First-principles data

With DFT (PBE), we obtain for Zr3NbC4 in Pm-3m (remark: doubtful) an electronic DOS in a window of about ±0.4 eV centered on the Fermi energy of 0.238 states/eV per atom.